DFT results

Within r²SCAN, SrPt2SnSb in P2_1/m, monoclinic is found to have a plasma frequency of 3.99 eV, a square root of the mean-square Fermi velocity of 5.86 ×10⁵ m/s, a ρ·λ of 20.0 ×10⁻¹⁶ Ω m², a ħω_p,min of 2.39 eV, a highest plasma frequency ωp in any direction of 4.78 eV and a product of resistivity and electron mean free path along the most favourable axis of 14.1 ×10⁻¹⁶ Ω m².
TmCo6Ge6 in P6/mmm, hexagonal was studied in r²SCAN, where its plasma frequency equals 2.26 eV, its square root of the mean-square Fermi velocity equals 3.42 ×10⁵ m/s, its ρ·λ equals 35.1 ×10⁻¹⁶ Ω m², its ħω_p,min equals 1.73 eV, its highest plasma frequency ωp in any direction equals 3.06 eV and its product of resistivity and electron mean free path along the most favourable axis equals 20.1 ×10⁻¹⁶ Ω m².
Sc2CrFe3 in P63/mmc was studied in r²SCAN, where its plasma frequency equals 2.96 eV, its square root of the mean-square Fermi velocity equals 2.74 ×10⁵ m/s, its ρ·λ equals 18.4 ×10⁻¹⁶ Ω m², its ħω_p,min equals 2.88 eV, its highest plasma frequency ωp in any direction equals 3.01 eV and its product of resistivity and electron mean free path along the most favourable axis equals 17.6 ×10⁻¹⁶ Ω m².
Ta6MnIn in Pm-3 was studied in r²SCAN, where its plasma frequency equals 3.20 eV, its square root of the mean-square Fermi velocity equals 3.41 ×10⁵ m/s, its ρ·λ equals 18.0 ×10⁻¹⁶ Ω m² and its spin polarisation of the current equals 51 %.
Within r²SCAN, BaRh2B2N in I4/mmm, tetragonal is found to have a plasma frequency of 4.53 eV, a square root of the mean-square Fermi velocity of 7.42 ×10⁵ m/s, a ρ·λ of 18.5 ×10⁻¹⁶ Ω m², a ħω_p,min of 1.73 eV, a highest plasma frequency ωp in any direction of 5.41 eV and a product of resistivity and electron mean free path along the most favourable axis of 12.9 ×10⁻¹⁶ Ω m².
Within r²SCAN, Ti5Ge3C in P6_3/mcm, hexagonal is found to have a plasma frequency of 2.64 eV, a square root of the mean-square Fermi velocity of 2.50 ×10⁵ m/s, a ρ·λ of 18.7 ×10⁻¹⁶ Ω m², a ħω_p,min of 2.28 eV, a highest plasma frequency ωp in any direction of 3.23 eV and a product of resistivity and electron mean free path along the most favourable axis of 12.6 ×10⁻¹⁶ Ω m².
Within r²SCAN, ScNi2In2 in P-3m1, trigonal is found to have a plasma frequency of 4.43 eV, a square root of the mean-square Fermi velocity of 6.30 ×10⁵ m/s, a ρ·λ of 16.2 ×10⁻¹⁶ Ω m², a ħω_p,min of 3.83 eV, a highest plasma frequency ωp in any direction of 5.43 eV and a product of resistivity and electron mean free path along the most favourable axis of 10.9 ×10⁻¹⁶ Ω m².
Tc2As3 in P-1 was studied in r²SCAN, where its plasma frequency equals 1.29 eV, its square root of the mean-square Fermi velocity equals 1.85 ×10⁵ m/s, its ρ·λ equals 59.5 ×10⁻¹⁶ Ω m², its ħω_p,min equals 0.86 eV, its highest plasma frequency ωp in any direction equals 1.67 eV and its product of resistivity and electron mean free path along the most favourable axis equals 37.6 ×10⁻¹⁶ Ω m².
CaLa2Ag6 in P6/mmm, hexagonal was studied in r²SCAN, where its plasma frequency equals 4.28 eV, its square root of the mean-square Fermi velocity equals 4.85 ×10⁵ m/s, its ρ·λ equals 14.0 ×10⁻¹⁶ Ω m², its ħω_p,min equals 3.77 eV, its highest plasma frequency ωp in any direction equals 4.51 eV and its product of resistivity and electron mean free path along the most favourable axis equals 13.1 ×10⁻¹⁶ Ω m².
BaAl2GeSi in P3m1 was studied in r²SCAN, where its plasma frequency equals 1.15 eV, its square root of the mean-square Fermi velocity equals 3.66 ×10⁵ m/s, its ρ·λ equals 144 ×10⁻¹⁶ Ω m², its ħω_p,min equals 0.72 eV, its highest plasma frequency ωp in any direction equals 1.32 eV and its product of resistivity and electron mean free path along the most favourable axis equals 114 ×10⁻¹⁶ Ω m².
Within r²SCAN, Ca2Ir5Si4 in Fmmm, orthorhombic is found to have a plasma frequency of 4.01 eV, a square root of the mean-square Fermi velocity of 5.06 ×10⁵ m/s, a ρ·λ of 17.5 ×10⁻¹⁶ Ω m², a ħω_p,min of 2.02 eV, a highest plasma frequency ωp in any direction of 5.79 eV and a product of resistivity and electron mean free path along the most favourable axis of 9.75 ×10⁻¹⁶ Ω m².
Within r²SCAN+rVV10, Sr3Pd2Sb4 in C2/m, monoclinic is found to have a plasma frequency of 2.62 eV, a square root of the mean-square Fermi velocity of 4.58 ×10⁵ m/s, a ρ·λ of 36.1 ×10⁻¹⁶ Ω m², a ħω_p,min of 1.53 eV, a highest plasma frequency ωp in any direction of 3.37 eV and a product of resistivity and electron mean free path along the most favourable axis of 25.1 ×10⁻¹⁶ Ω m².
Within r²SCAN, La8RuAu5 in I-4, tetragonal is found to have a plasma frequency of 1.64 eV, a square root of the mean-square Fermi velocity of 1.61 ×10⁵ m/s, a ρ·λ of 31.8 ×10⁻¹⁶ Ω m², a ħω_p,min of 1.56 eV, a highest plasma frequency ωp in any direction of 1.68 eV and a product of resistivity and electron mean free path along the most favourable axis of 30.8 ×10⁻¹⁶ Ω m².
Tb5Tl3 in P6_3/mcm, hexagonal was studied in r²SCAN, where its plasma frequency equals 1.77 eV, its square root of the mean-square Fermi velocity equals 1.74 ×10⁵ m/s, its ρ·λ equals 31.2 ×10⁻¹⁶ Ω m², its ħω_p,min equals 1.57 eV, its highest plasma frequency ωp in any direction equals 2.10 eV and its product of resistivity and electron mean free path along the most favourable axis equals 21.0 ×10⁻¹⁶ Ω m².
Within r²SCAN, Ca3In2Ge3 in Cmcm is found to have a plasma frequency of 1.85 eV, a square root of the mean-square Fermi velocity of 3.49 ×10⁵ m/s, a ρ·λ of 55.8 ×10⁻¹⁶ Ω m², a ħω_p,min of 1.62 eV, a highest plasma frequency ωp in any direction of 2.13 eV and a product of resistivity and electron mean free path along the most favourable axis of 45.2 ×10⁻¹⁶ Ω m².
Tb2NiAs2 in P6_3/mmc, hexagonal was studied in r²SCAN, where its plasma frequency equals 2.07 eV, its square root of the mean-square Fermi velocity equals 3.80 ×10⁵ m/s, its ρ·λ equals 47.0 ×10⁻¹⁶ Ω m², its ħω_p,min equals 1.57 eV, its highest plasma frequency ωp in any direction equals 2.28 eV and its product of resistivity and electron mean free path along the most favourable axis equals 39.9 ×10⁻¹⁶ Ω m².
HfPoS in P3m1, trigonal was studied in r²SCAN+rVV10, where its plasma frequency equals 1.95 eV, its square root of the mean-square Fermi velocity equals 3.65 ×10⁵ m/s, its ρ·λ equals 58.0 ×10⁻¹⁶ Ω m², its ħω_p,min equals 0.45 eV, its highest plasma frequency ωp in any direction equals 2.37 eV and its product of resistivity and electron mean free path along the most favourable axis equals 40.3 ×10⁻¹⁶ Ω m².
Within r²SCAN, YTaCo4B4 in P4/mmm, tetragonal is found to have a plasma frequency of 3.92 eV, a square root of the mean-square Fermi velocity of 3.55 ×10⁵ m/s, a ρ·λ of 12.1 ×10⁻¹⁶ Ω m², a ħω_p,min of 3.76 eV, a highest plasma frequency ωp in any direction of 4.22 eV and a product of resistivity and electron mean free path along the most favourable axis of 10.7 ×10⁻¹⁶ Ω m².
Within r²SCAN, ordered MnFe2Ge0.5Si0.5 in P-4m2, tetragonal is found to have a plasma frequency of 4.88 eV, a square root of the mean-square Fermi velocity of 4.21 ×10⁵ m/s, a ρ·λ of 10.6 ×10⁻¹⁶ Ω m², a ħω_p,min of 4.63 eV, a highest plasma frequency ωp in any direction of 5.35 eV and a product of resistivity and electron mean free path along the most favourable axis of 10.5 ×10⁻¹⁶ Ω m².
Within r²SCAN+U+rVV10, TlAgMn2Br8 in P-3 is found to have a plasma frequency of 0.48 eV, a square root of the mean-square Fermi velocity of 1.46 ×10⁵ m/s, a ρ·λ of 354 ×10⁻¹⁶ Ω m², a ħω_p,min of 0.44 eV, a highest plasma frequency ωp in any direction of 0.55 eV and a product of resistivity and electron mean free path along the most favourable axis of 342 ×10⁻¹⁶ Ω m².
Fe4Pd3Pt2 in C2/m, monoclinic was studied in r²SCAN, where its plasma frequency equals 5.12 eV, its square root of the mean-square Fermi velocity equals 4.54 ×10⁵ m/s, its ρ·λ equals 11.9 ×10⁻¹⁶ Ω m², its ħω_p,min equals 4.88 eV, its highest plasma frequency ωp in any direction equals 5.34 eV and its product of resistivity and electron mean free path along the most favourable axis equals 11.1 ×10⁻¹⁶ Ω m².
ZrNiC in P-62m was studied in r²SCAN, where its plasma frequency equals 1.71 eV, its square root of the mean-square Fermi velocity equals 2.65 ×10⁵ m/s, its ρ·λ equals 51.8 ×10⁻¹⁶ Ω m², its ħω_p,min equals 1.38 eV, its highest plasma frequency ωp in any direction equals 2.23 eV and its product of resistivity and electron mean free path along the most favourable axis equals 36.7 ×10⁻¹⁶ Ω m².
LaScPd4 in Cmcm, orthorhombic was studied in r²SCAN, where its plasma frequency equals 2.69 eV, its square root of the mean-square Fermi velocity equals 3.75 ×10⁵ m/s, its ρ·λ equals 29.5 ×10⁻¹⁶ Ω m², its ħω_p,min equals 2.48 eV, its highest plasma frequency ωp in any direction equals 2.94 eV and its product of resistivity and electron mean free path along the most favourable axis equals 22.6 ×10⁻¹⁶ Ω m².
Within r²SCAN, MgPd6Te in P4/mmm, tetragonal is found to have a plasma frequency of 2.93 eV, a square root of the mean-square Fermi velocity of 3.12 ×10⁵ m/s, a ρ·λ of 22.3 ×10⁻¹⁶ Ω m², a ħω_p,min of 2.49 eV, a highest plasma frequency ωp in any direction of 3.13 eV and a product of resistivity and electron mean free path along the most favourable axis of 18.3 ×10⁻¹⁶ Ω m².